DFT results

According to r²SCAN, Zr2Co2In (space group Cmmm) has a volume of the conventional unit cell (10 atoms) of 177.2 Å³ and a volume per atom of 17.72 Å³. According to PBE+D3, hexagonal sodium antimonide has a unit cell volume of 222.7 Å³, a number of formula units Z of 2 and a volume per atom of 27.84 Å³. At the r²SCAN level, GdHf₇HO₁₅ (space group P1) shows a cell volume V (24 atoms) of 285.1 Å³. According to PET-MAD-S 1.6 (machine-learned potential), Sc2Ti2O7 (space group C2/m) has a volume of the conventional unit cell (Z = 2) of 288.4 Å³ and a volume per atom of 13.11 Å³. According to SevenNet-l3i5 (machine-learned potential), BaEuCu₂Se₂F₂ (space group P4mm) has a unit cell volume (Z = 1) of 156.7 Å³ and a volume per atom of 19.58 Å³. According to r2SCAN+U, CaTi2O4 (space group Cmcm) has a unit cell volume (Z = 4) of 309.7 Å³ and a volume per atom of 11.06 Å³. According to MS-PBEl, kesterite Ag₂ZnSiSe₄ has a unit cell volume (Z = 2) of 391.7 Å³. At the r²SCAN level, ZrTi3N4 (space group R-3m) shows a volume of the conventional unit cell (hexagonal axes, 24 atoms) of 242.9 Å³. According to PET-OMAD-S (machine-learned potential), titanium tantalum carbide (Ti₂Ta₂C₃) (space group C2/m) has a volume of the unit cell (Z = 2) of 164.2 Å³. According to rVV10, Pt₃S₃Te₂Se (space group Cm) has a conventional cell volume (Z = 2) of 406.8 Å³. At the r²SCAN level, HfW (space group P21/m) shows a volume of the conventional unit cell of 73.70 Å³ and a number of atoms in the cell of 4. At the r²SCAN level, TlCa₂Mo₂ReO₁₂ (space group C2/c) shows a unit cell volume (72 atoms) of 1038 Å³.